Calculations on the (110) surface of Ca2MnGaO5 (space group Ima2) (ending in half a plane of Mn over CaO) with DFT-r2SCAN yield a mean tensile surface stress (τ_11 + τ_22)/2 of 0.6 N/m.

With DFT-r2SCAN, we obtain for Ti2Pt2InSb (space group I-42d) (calculated at 600 K) a 50% thermal conductivity accumulation frequency of 48 1/cm and a 90% thermal conductivity accumulation frequency of 100 1/cm.

With r²SCAN+rVV10, we obtain for Cs2SrCl4 (space group Pbam) a m_e* (DOS) of 0.53 m0, an effective DOS N_c (T = 300 K) of 9.7e+18 cm^-3, an energy separation to the next conduction band of 0.50 eV, an effective mass of holes of 6.6 m0, a hole DOS effective mass of 6.2 m0 and a hole effective density of states (Nv) at 300 K of 3.9e+20 cm^-3.

Calculations on GaAs (space group P4_2/mnm) (+2.4% biaxial strain parallel to (001)) with DFT-PBEsol yield a frequency of the lowest Γ-point optical mode (negative values denote imaginary frequencies) of 31.32 1/cm.

With DFT-r2SCAN, we obtain for orthorhombic MoB (calculated at 600 K) (remark: metallic, and in good metals electrons carry most of the heat; by r2SCAN, their part is 58 W/(m K) at 300 K; the lattice part leaves out scattering by electrons, so may be too high) a lattice component of thermal conductivity (κ_l) of 22 W/m·K, an isotopically pure lattice thermal conductivity of 33 W/m·K, a lattice thermal conductivity including grain-boundary scattering (100 nm grains) of 15 W/m·K, a lattice component of thermal diffusivity of 5.8 mm²/s, an isochoric volumetric heat capacity of 3.69 MJ/(m³ K) and a heat-capacity-weighted anharmonic linewidth (% of frequency) of 0.91.

Calculations on Ga4PSb3 (space group R3m) with PET-OMAD-S (machine-learned potential) yield a heat of formation of -0.14 eV per atom.

Calculations on Ba2CrNbO6 (space group P63/mmc) with r²SCAN+U yield a number of 2p electrons per oxygen atom in filled states of 5.1 and an oxygen 2p band centre (filled states only, valence band top at zero) of -2.96 eV.

With DFT-r2SCAN, we obtain for Hf2RuAu3 (space group P4mm) a C11 of 224 GPa, a C12 of 174 GPa, a C13 of 135 GPa, a C33 of 304 GPa, a C44 of 72.9 GPa and a C66 of 128 GPa.

With PET-OMAD-S (machine-learned potential), we obtain for WNb2Al (space group P4/mmm) an average volume per atom of 16.6 Å3/atom.

Calculations on In6N2P3Sb (space group Pm) (+1% biaxial strain parallel to (010)) with PET-OMat-S (machine-learned potential) yield an average volume per atom of 24.1 Å3/atom.

With r²SCAN+U, we obtain for SrWF6 (space group P-1) a single-axis rms displacement u_rms (Sr, 298 K) of 0.109 Å, a single-axis rms displacement u_rms (W, 298 K) of 0.097 Å and a single-axis rms displacement u_rms (F, 298 K) of 0.144 Å.

With DFT-HSE06, we obtain for a neutral N vacancy (V_N) (next to 3 Nb and 3 Ta) in Ta3Nb2N5 (space group P-6m2) (40-atom cell, μ_i = μ_i(pure element)) (remark: doubtful: it includes the strain energy of another functional's geometry) a formation energy E_f of 5.03 eV.

Calculations on Y8NiAg2 (space group C2/m) with DFT-r2SCAN yield a highest spin moment in any atom-centred sphere of 0.55 μ_B.

With rMS-RPBEl, we obtain for LuNdO2 (space group R-3m) (remark: doubtful: it includes the strain energy of another functional's geometry) a heat of formation of -2.69 eV per atom.

Calculations on LiWO2(AsO4) (space group Pna2_1) with DD-r²SCANH with spin-orbit coupling yield a DD-r²SCANH direct–fundamental gap difference E_g,dir − E_g of 0.04 eV.

With DFT-r2SCAN, we obtain for Ti4Co2AgIn4 (space group P2/m) an average volume per atom of 17.6 Å3/atom.